DFT results

Formula  Symmetry  Case  Theory  Remark  Result
InP₄N₇  No. 31  at 600 K  r2SCAN  -  lattice thermal conductivity (kL) 3.7 W m-1 K-1; monoisotopic lattice thermal conductivity 3.7 W m-1 K-1; κph with boundary scattering for 100 nm grains 3.5 W m-1 K-1; thermal diffusivity α (lattice only) 1.3 mm²/s; volumetric heat capacity at constant volume 2.89 MJ/(m³ K); heat-capacity-weighted anharmonic phonon linewidth as a percentage of frequency 2.3
MgAlCrS₄  No. 74  at 600 K  r2SCAN  -  phononic part of the thermal conductivity for heat flow along the crystallographic a axis 6.3 W m-1 K-1; κph ∥ b 7.5 W m-1 K-1; c-axis lattice thermal conductivity 6.8 W m-1 K-1
NaTmS2  R-3m  at 600 K  r2SCAN  -  lattice thermal conductivity (kL) 2.1 W m-1 K-1; monoisotopic lattice thermal conductivity 2.1 W m-1 K-1; κph with boundary scattering for 100 nm grains 1.7 W m-1 K-1; thermal diffusivity α (lattice only) 1.1 mm²/s; volumetric heat capacity at constant volume 1.86 MJ/(m³ K); heat-capacity-weighted anharmonic phonon linewidth as a percentage of frequency 4.7
CeEr₃S₆  No. 11  at 300 K  r2SCAN  -  lattice thermal conductivity (kL) 3.4 W m-1 K-1; monoisotopic lattice thermal conductivity 3.5 W m-1 K-1; κph with boundary scattering for 100 nm grains 2.3 W m-1 K-1; thermal diffusivity α (lattice only) 2.1 mm²/s; volumetric heat capacity at constant volume 1.65 MJ/(m³ K); heat-capacity-weighted anharmonic phonon linewidth as a percentage of frequency 1.7
Sr3PbNiO6  R-3c  at 600 K  r2SCAN+U  -  phononic part of the thermal conductivity for heat flow along the crystallographic a axis 2.0 W m-1 K-1; κph ∥ b 2.0 W m-1 K-1; c-axis lattice thermal conductivity 3.0 W m-1 K-1
CaLaMgAl₂Si₃O₁₂(OH)  No. 11  at 300 K  r2SCAN  -  lattice thermal conductivity (kL) 3.3 W m-1 K-1; monoisotopic lattice thermal conductivity 3.3 W m-1 K-1; κph with boundary scattering for 100 nm grains 2.6 W m-1 K-1; thermal diffusivity α (lattice only) 1.3 mm²/s; volumetric heat capacity at constant volume 2.53 MJ/(m³ K); heat-capacity-weighted anharmonic phonon linewidth as a percentage of frequency 1.8
Ba₃Y₂Cu₂PtO₁₀  No. 12  at 600 K  r2SCAN  -  lattice thermal conductivity (kL) 2.0 W m-1 K-1; monoisotopic lattice thermal conductivity 2.0 W m-1 K-1; κph with boundary scattering for 100 nm grains 1.7 W m-1 K-1; thermal diffusivity α (lattice only) 0.73 mm²/s; volumetric heat capacity at constant volume 2.74 MJ/(m³ K); heat-capacity-weighted anharmonic phonon linewidth as a percentage of frequency 4.7
Sr2ScAlS5  Cmc21  at 600 K  r2SCAN  -  phononic part of the thermal conductivity for heat flow along the crystallographic a axis 2.2 W m-1 K-1; κph ∥ b 0.79 W m-1 K-1; c-axis lattice thermal conductivity 0.87 W m-1 K-1
CaYbH₂Cl₂  No. 99  at 300 K  r2SCAN  -  lattice thermal conductivity (kL) 2.9 W m-1 K-1; monoisotopic lattice thermal conductivity 2.9 W m-1 K-1; κph with boundary scattering for 100 nm grains 2.2 W m-1 K-1; thermal diffusivity α (lattice only) 1.6 mm²/s; volumetric heat capacity at constant volume 1.79 MJ/(m³ K); heat-capacity-weighted anharmonic phonon linewidth as a percentage of frequency 2.5
AgIn₄SbSe₈  No. 160  at 300 K  r2SCAN+rVV10  metallic, and in good metals electrons carry most of the heat; the lattice part leaves out scattering by electrons, so may be too high  phononic part of the thermal conductivity for heat flow along the crystallographic a axis 1.1 W m-1 K-1; κph ∥ b 1.1 W m-1 K-1; c-axis lattice thermal conductivity 1.1 W m-1 K-1
In₂IrO₆  No. 58  at 600 K  r2SCAN  -  lattice thermal conductivity (kL) 2.9 W m-1 K-1; monoisotopic lattice thermal conductivity 2.9 W m-1 K-1; κph with boundary scattering for 100 nm grains 2.2 W m-1 K-1; thermal diffusivity α (lattice only) 1.0 mm²/s; volumetric heat capacity at constant volume 2.90 MJ/(m³ K); heat-capacity-weighted anharmonic phonon linewidth as a percentage of frequency 5.0
MgZn3S4  I-42m  at 300 K  r2SCAN  -  lattice thermal conductivity (kL) 19 W m-1 K-1; monoisotopic lattice thermal conductivity 20 W m-1 K-1; κph with boundary scattering for 100 nm grains 6.2 W m-1 K-1; thermal diffusivity α (lattice only) 10 mm²/s; volumetric heat capacity at constant volume 1.83 MJ/(m³ K); heat-capacity-weighted anharmonic phonon linewidth as a percentage of frequency 1.4
MoO₃  No. 33  at 300 K  r2SCAN  -  lattice thermal conductivity (kL) 4.9 W m-1 K-1; monoisotopic lattice thermal conductivity 5.0 W m-1 K-1; κph with boundary scattering for 100 nm grains 4.3 W m-1 K-1; thermal diffusivity α (lattice only) 2.2 mm²/s; volumetric heat capacity at constant volume 2.22 MJ/(m³ K); heat-capacity-weighted anharmonic phonon linewidth as a percentage of frequency 2.3
Tl₃Ca₂USe₆  No. 12  at 300 K  r2SCAN+rVV10  -  lattice thermal conductivity (kL) 0.90 W m-1 K-1; monoisotopic lattice thermal conductivity 0.90 W m-1 K-1; κph with boundary scattering for 100 nm grains 0.65 W m-1 K-1; thermal diffusivity α (lattice only) 0.65 mm²/s; volumetric heat capacity at constant volume 1.39 MJ/(m³ K); heat-capacity-weighted anharmonic phonon linewidth as a percentage of frequency 3.5
KHSeO3  P-1  at 300 K  r2SCAN  -  lattice thermal conductivity (kL) 1.1 W m-1 K-1; monoisotopic lattice thermal conductivity 1.1 W m-1 K-1; thermal diffusivity α (lattice only) 0.56 mm²/s; volumetric heat capacity at constant volume 2.05 MJ/(m³ K)
Pb₂HgO₂I₂  No. 12  at 300 K  r2SCAN+rVV10  -  lattice thermal conductivity (kL) 1.4 W m-1 K-1; monoisotopic lattice thermal conductivity 1.4 W m-1 K-1; κph with boundary scattering for 100 nm grains 1.1 W m-1 K-1; thermal diffusivity α (lattice only) 0.91 mm²/s; volumetric heat capacity at constant volume 1.50 MJ/(m³ K); heat-capacity-weighted anharmonic phonon linewidth as a percentage of frequency 3.2
Mn₂PtS₆  No. 12  at 300 K  r2SCAN+rVV10  -  phononic part of the thermal conductivity for heat flow along the crystallographic a axis 16 W m-1 K-1; κph ∥ b 68 W m-1 K-1; c-axis lattice thermal conductivity 12 W m-1 K-1
kyawthuite (BiSbO₄)  No. 15  at 600 K  r2SCAN  -  lattice thermal conductivity (kL) 2.5 W m-1 K-1; monoisotopic lattice thermal conductivity 2.5 W m-1 K-1; κph with boundary scattering for 100 nm grains 2.0 W m-1 K-1; thermal diffusivity α (lattice only) 0.86 mm²/s; volumetric heat capacity at constant volume 2.87 MJ/(m³ K); heat-capacity-weighted anharmonic phonon linewidth as a percentage of frequency 4.1
layered perovskite LiLaTiO₄  -  at 600 K  r2SCAN  -  lattice thermal conductivity (kL) 3.6 W m-1 K-1; monoisotopic lattice thermal conductivity 3.6 W m-1 K-1; κph with boundary scattering for 100 nm grains 3.1 W m-1 K-1; thermal diffusivity α (lattice only) 1.1 mm²/s; volumetric heat capacity at constant volume 3.14 MJ/(m³ K); heat-capacity-weighted anharmonic phonon linewidth as a percentage of frequency 6.3
perovskite LaZrO₂N  -  at 600 K  r2SCAN  -  lattice thermal conductivity (kL) 2.1 W m-1 K-1; monoisotopic lattice thermal conductivity 2.1 W m-1 K-1; κph with boundary scattering for 100 nm grains 1.9 W m-1 K-1; thermal diffusivity α (lattice only) 0.77 mm²/s; volumetric heat capacity at constant volume 2.78 MJ/(m³ K); heat-capacity-weighted anharmonic phonon linewidth as a percentage of frequency 7.9
tetragonal FeS  -  at 600 K  r2SCAN+rVV10  -  lattice thermal conductivity (kL) 3.9 W m-1 K-1; monoisotopic lattice thermal conductivity 4.0 W m-1 K-1; κph with boundary scattering for 100 nm grains 3.0 W m-1 K-1; thermal diffusivity α (lattice only) 1.8 mm²/s; volumetric heat capacity at constant volume 2.19 MJ/(m³ K); heat-capacity-weighted anharmonic phonon linewidth as a percentage of frequency 3.1
Nb₂Co₂AlSb  No. 122  at 300 K  r2SCAN  -  lattice thermal conductivity (kL) 17 W m-1 K-1; monoisotopic lattice thermal conductivity 17 W m-1 K-1; κph with boundary scattering for 100 nm grains 9.4 W m-1 K-1; thermal diffusivity α (lattice only) 7.3 mm²/s; volumetric heat capacity at constant volume 2.27 MJ/(m³ K); heat-capacity-weighted anharmonic phonon linewidth as a percentage of frequency 0.50
CaMg2SbN  P4/mmm  at 300 K  r2SCAN  -  phononic part of the thermal conductivity for heat flow along the crystallographic a axis 6.3 W m-1 K-1; κph ∥ b 6.3 W m-1 K-1; c-axis lattice thermal conductivity 4.2 W m-1 K-1
Sr4As2Te  Fd-3m  at 300 K  r2SCAN+rVV10  -  lattice thermal conductivity (kL) 2.1 W m-1 K-1; monoisotopic lattice thermal conductivity 2.1 W m-1 K-1; κph with boundary scattering for 100 nm grains 1.5 W m-1 K-1; thermal diffusivity α (lattice only) 2.2 mm²/s; volumetric heat capacity at constant volume 0.98 MJ/(m³ K); heat-capacity-weighted anharmonic phonon linewidth as a percentage of frequency 1.4
o-Zr₃N₄  -  at 300 K  r2SCAN  -  phononic part of the thermal conductivity for heat flow along the crystallographic a axis 3.0 W m-1 K-1; κph ∥ b 8.0 W m-1 K-1; c-axis lattice thermal conductivity 4.0 W m-1 K-1
CaBe2As2  P-3m1  at 300 K  r2SCAN  -  lattice thermal conductivity (kL) 26 W m-1 K-1; monoisotopic lattice thermal conductivity 26 W m-1 K-1; κph with boundary scattering for 100 nm grains 16 W m-1 K-1; thermal diffusivity α (lattice only) 13 mm²/s; volumetric heat capacity at constant volume 2.02 MJ/(m³ K); heat-capacity-weighted anharmonic phonon linewidth as a percentage of frequency 0.61
Sr₂Mg₂P₃  No. 12  at 600 K  r2SCAN  -  lattice thermal conductivity (kL) 1.7 W m-1 K-1; monoisotopic lattice thermal conductivity 1.7 W m-1 K-1; κph with boundary scattering for 100 nm grains 1.4 W m-1 K-1; thermal diffusivity α (lattice only) 1.0 mm²/s; volumetric heat capacity at constant volume 1.68 MJ/(m³ K); heat-capacity-weighted anharmonic phonon linewidth as a percentage of frequency 3.7
CdAsP  No. 24  at 300 K  r2SCAN  -  phononic part of the thermal conductivity for heat flow along the crystallographic a axis 5.6 W m-1 K-1; κph ∥ b 3.3 W m-1 K-1; c-axis lattice thermal conductivity 3.8 W m-1 K-1
NiSb₂F₁₂  No. 2  at 300 K  r2SCAN+U+rVV10  -  lattice thermal conductivity (kL) 1.9 W m-1 K-1; monoisotopic lattice thermal conductivity 1.9 W m-1 K-1; κph with boundary scattering for 100 nm grains 1.6 W m-1 K-1; thermal diffusivity α (lattice only) 0.71 mm²/s; volumetric heat capacity at constant volume 2.65 MJ/(m³ K); heat-capacity-weighted anharmonic phonon linewidth as a percentage of frequency 2.8
BaAl2Si2O8  P21/c  at 600 K  r2SCAN  -  phononic part of the thermal conductivity for heat flow along the crystallographic a axis 2.3 W m-1 K-1; κph ∥ b 2.0 W m-1 K-1; c-axis lattice thermal conductivity 2.1 W m-1 K-1
SrV₃O₇  No. 62  at 600 K  r2SCAN+U  -  lattice thermal conductivity (kL) 1.9 W m-1 K-1; monoisotopic lattice thermal conductivity 1.9 W m-1 K-1; κph with boundary scattering for 100 nm grains 1.8 W m-1 K-1; thermal diffusivity α (lattice only) 0.69 mm²/s; volumetric heat capacity at constant volume 2.74 MJ/(m³ K); heat-capacity-weighted anharmonic phonon linewidth as a percentage of frequency 4.4
Ca₂ZrTiGe₂O₁₀  No. 2  at 300 K  r2SCAN  -  phononic part of the thermal conductivity for heat flow along the crystallographic a axis 3.1 W m-1 K-1; κph ∥ b 3.5 W m-1 K-1; c-axis lattice thermal conductivity 2.9 W m-1 K-1